Crystal	Space group	Case	Functional	Remark	Result
La₄AuO₄I₃	Amm2	-	r2SCAN+rVV10	-	energy of formation -2.89 eV per atom
α-germanium nitride	-	electron transport	r2SCAN + SOC	-	Seebeck coefficient at 900 K (doping 1e+18 per cm³) -466 μV/K; Seebeck coefficient at 900 K (doping 1e+19 per cm³) -272 μV/K; Seebeck coefficient at 900 K (doping 1e+20 per cm³) -107 μV/K
a-InGaOx (In:Ga = 55:45)	-	-	r2SCAN+rVV10	a learned potential made the glass	density 6.324 g/cm³; Young's modulus 117.886 GPa; mean coordination of the cations 5.233; mean bond length 2.056 Å; formation energy -1.885 eV/atom
Sc₂GeTe₄	R-3m	-	r2SCAN+rVV10	-	highest zone-centre line's slope with pressure 5.31 cm⁻¹ per GPa; highest zone-centre line's Grüneisen parameter 0.70; highest Raman-active line's slope with pressure 5.31 cm⁻¹ per GPa; least Grüneisen parameter of a zone-centre line above 50 cm⁻¹ 0.70; bulk modulus under hydrostatic pressure 33 GPa; highest vibration at Γ, without the longitudinal shift 250 cm⁻¹
Tl2HgUI6	P1	-	r2SCAN+U	-	magnetisation 0.047 T
CuGa₃P₂Se₂	P-4m2	-	GW (G₀W₀@r2SCAN)	-	quasiparticle weight at valence top 0.72; quasiparticle weight at conduction bottom 0.78
Ba2AlRuO6	R-3m	-	r2SCAN	without LO-TO splitting	top optical phonon 754 cm⁻¹
Zr₃PtAl₃Si₂	P-62m	-	LDA	-	volume 16.5 Å³ per atom
HfW₂(100) (Fd-3m)/Gd₃BiO₃(100) (C2/m) stack	-	-	r2SCAN+rVV10	this method failed a lab check: work of separation	work of separation 2.13 J/m²
Cu2As	P4/nmm	-	r2SCAN+rVV10	-	net moment 0.00 μB per atom
MnCdSe₂	R-3m	fixed MnHgSe₂ cell	MACE-MPA-0 (machine-learned potential)	without LO-TO splitting	top optical phonon 259 cm⁻¹
RhPtSn₂	P-3m1	-	r2SCAN	-	mean Bader charge (Rh) -0.65 e; mean Bader charge (Pt) -0.99 e; mean Bader charge (Sn) 0.82 e